Fe₂VSe₄ (space group C2/m) was studied in r²SCAN+rVV10, where its distance to the convex hull equals 60 meV/atom, its cohesive energy equals 4.21 eV per atom, its density of states at the Fermi level equals 0.39 per eV per atom, its band value of the electronic specific heat coefficient equals 6.37 mJ/(mol K²) and its calculated density equals 5.93 g/cm3.
Within PET-MAD, harmonic, at constant volume, on a structure that the potential relaxed and DFT didn't, Al₄O₅ (space group P2₁/c) is found to have a harmonic heat capacity at 298 K by a learned potential of 148.5 J/(mol K).